{"formula": "MnCuNaCl6", "sg": "P312", "xc": "r2SCAN+U", "computed total gap width in the non-metallic spin channel [eV]": 4.98}
{"formula": "V4Cu3S8", "sg": "Cm", "xc": "r²SCAN", "computed total gap width in the non-metallic spin channel [eV]": 0.65}
{"formula": "MnBr4", "sg": "C2/c", "xc": "r2SCAN+U+rVV10", "computed total gap width in the non-metallic spin channel [eV]": 2.56}
{"formula": "Sc2MnLi3S6", "sg": "C2/m", "xc": "r²SCAN", "computed total gap width in the non-metallic spin channel [eV]": 1.72}